DFT results

PET-OMat-S (machine-learned potential) predicts that Ti4LiNaO8 (F-43m, no. 216) has a volume of the conventional unit cell of 637.0 Å³ and a number of formula units Z of 4.
HSE06 gives MnBr2 (P-3m1, no. 164) a cell volume (Z = 1) of 94.08 Å³.
r2SCAN gives RhRb4O4 (C2/m, no. 12) a conventional cell volume of 381.5 Å³, a number of atoms in the cell of 18 and a volume per atom of 21.19 Å³.
PBEsol gives SrZn7O8 (P3m1) a unit cell volume (Z = 1) of 204.0 Å³ and a volume per atom of 12.75 Å³.